We ran r²SCAN on HfWSi [P6̄2m] and found that its net spin moment is 0.00 μB/atom.